According to DFT-HSE06, monoclinic In2TiTa2S6 [C2/m, #12] has a calculated VBM–CBM gap of 0.00 eV.
According to DFT-r2SCAN, trigonal Pd2Zn3 [P-3m1, #164] has a frequency of the lowest Γ-point optical mode (negative values denote imaginary frequencies) of 98.92 cm^-1.
At the Stillinger-Weber (force field) level, monoclinic Hg3Zn2STe4 [Cm, #8] shows a volume of 29.6 Å³/atom.
At the DFT-r2SCAN level, hexagonal Co3Ni [P6_3/mmc, #194] shows a bulk modulus K of 228 GPa.